Calculated properties

Calculations on Mn4Co8Sn3Si (space group R-3m) with r²SCAN yield a ρ of 8.864 g cm⁻³, a mean nearest-neighbor separation of 2.461 Å, an a-axis lattice constant of 4.140 Å, a unit-cell parameter c of 40.72 Å and a ⟨dNN⟩ (Sn site, 8-fold coordination) of 2.564 Å.
Calculations on Mn4SrO8 (space group C2/m, No. 12) with r²SCAN+U yield a ρ of 3.99 g cm⁻³ and an energy relative to competing phases of 28 meV atom⁻¹.
With r²SCAN, we obtain for Sn2Sr4N (space group I41/amd, No. 141) a ρ of 4.84 g cm⁻³.
Calculations on amorphous Si54B40Li6 oxide with r²SCAN+rVV10 (remark: a learned potential made the glass) yield a mass density of 2.177 g cm⁻³, a modulus of elasticity in tension of 47.564 GPa, an average coordination number of the cations of 3.622, an average bond length of 1.558 Å and a formation energy E_f of -2.792 eV per atom.
With r²SCAN+U, we obtain for Mo4InO6 (space group P4/mbm, No. 127) a ρ of 6.81 g cm⁻³.
Calculations on Bi3SnPd4Sr2 (space group P-4m2, No. 115) with r²SCAN+rVV10 yield a ρ of 9.12 g cm⁻³.
Calculations on CuRhO2 (space group P63/mmc) with r²SCAN+U yield a ρ of 7.02 g cm⁻³ and an energy relative to competing phases of -50 meV atom⁻¹.
With rVV10, we obtain for CdTlFI2 (space group P21/m, No. 11) a ρ of 6.258 g cm⁻³, a mean nearest-neighbor separation of 2.626 Å, an a-axis lattice constant of 8.154 Å, a cell length b of 4.359 Å, a unit-cell parameter c of 9.167 Å and a ∠(a, c) of the conventional cell of 106.2 degrees.
With r²SCAN+rVV10, we obtain for zinc blende MgS a ρ of 2.08 g cm⁻³, an energy relative to competing phases of 58 meV atom⁻¹ and a cohesive energy per atom of 4.09 eV per atom. Experimentally, MgS (Fm-3m) has a density of 2.68 g/cm³ (pycnometry) and a cohesive energy of 739 kJ/mol (heats of formation).
With r²SCAN, we obtain for Sr2CuF8 (space group C2/m) a ρ of 4.65 g cm⁻³.
Calculations on Ba3SnS (space group Cmcm) with r²SCAN+rVV10 yield a ρ of 4.63 g cm⁻³, a cohesive energy per atom of 3.99 eV per atom and a density of states at the Fermi level of 0.223 per eV per atom.
With r²SCAN+rVV10, we obtain for CoC4 (space group P-3m1, No. 164) a ρ of 5.29 g cm⁻³, an energy relative to competing phases of 167 meV atom⁻¹, a cohesive energy per atom of 7.00 eV per atom and a density of states at the Fermi level of 0.19 per eV per atom.
Calculations on KRbP3 (space group Fmmm, No. 69) with r²SCAN yield a ρ of 2.36 g cm⁻³, an energy relative to competing phases of -1 meV atom⁻¹ and a cohesive energy per atom of 2.92 eV per atom.
With r²SCAN, we obtain for Mo5Nb2Ti2 (space group Immm, No. 71) a ρ of 8.648 g cm⁻³, a mean nearest-neighbor separation of 2.718 Å, an a-axis lattice constant of 3.184 Å, a cell length b of 9.570 Å, a unit-cell parameter c of 9.595 Å and a mean nearest-neighbour (NN) distance of niobium for a coordination number of 14 of 2.969 Å.
With r²SCAN, we obtain for Ga6InP7 (space group I-4m2, No. 119) a ρ of 4.239 g cm⁻³, a mean nearest-neighbor separation of 2.378 Å, an a-axis lattice constant of 3.896 Å, a unit-cell parameter c of 38.70 Å and a ⟨dNN⟩ (P site, 4-fold coordination) of 2.390 Å.
Calculations on Au2Hf (space group I4/mmm, No. 139) with r²SCAN yield a ρ of 17.35 g cm⁻³, an energy relative to competing phases of -42 meV atom⁻¹, a cohesive energy per atom of 5.01 eV per atom and a density of states at the Fermi level of 0.37 per eV per atom.